Simulation summary

| formula | symmetry | theory | remark | magnetic moment [μB per formula unit] |
|---|---|---|---|---|
| cadmium orthosilicate | #70 | DFT-PBE | - | 0.00 |
| SmPd6In | Fm-3m | DFT-r2SCAN | 4f moments left out | 0.00 |
| Mg2CuZnO4 | #99 | r²SCAN+rVV10 | another spin order may be lower | 1.00 |
| BaMnO2 | #14 | r²SCAN+U | - | 0.00 |
| Bi9Sb4As3 | #160 | r²SCAN+rVV10 | - | 0.00 |
| Cs2TiS3 | Cmcm | DFT-PBE | - | 0.00 |
| Co4Ni3 | #166 | r²SCAN+rVV10 | - | 9.30 |
| TiAu5Zn4 | #123 | DFT-PBEsol | doubtful: two programs disagree under PBEsol; another spin order may be lower | 0.85 |
| LuPdP | Pnma | DFT-r2SCAN | - | 0.00 |
| As2Te2S | #166 | r²SCAN+D4 | - | 0.00 |
| Hg5Sn3 | #63 | DFT-r2SCAN | - | 0.00 |
| Mn2AlIn | #123 | DFT-r2SCAN | another spin order may be lower | 6.85 |
| B4O3N2 | #157 | DFT-r2SCAN | - | 0.00 |
| PbGdFeTiO6 | #7 | DFT-r2SCAN | - | 0.00 |
| half-Heusler TmPtSb | - | DFT-PBEsol | other calculations of this phase find no net moment | 1.61 |
| BaTm2CuO5 | Pnma | B3LYP | in its own antiferromagnetic order; 4f moments left out | 0.00 |
| GaSbTe | #166 | r²SCAN+D4 | - | 0.00 |
| Cs3Co4O12 | #187 | DFT-r2SCAN | - | 9.00 |
| MgMnN2 | R-3m | r²SCAN+rVV10 | - | 0.00 |
| FeBi | #63 | DFT (LDA) | not the ground state | 0.00 |
| PtSeS | #62 | r²SCAN+rVV10 | - | 0.00 |
| Ge2RhVTe6 | #146 | PBE+D3(BJ) | another spin order may be lower | 2.19 |
| Co3Sn2Pd2Ni | #115 | AM05 | another spin order may be lower | 3.73 |
| MnPd2PtNi4 | #123 | vdW-DF2 | another spin order may be lower | 6.53 |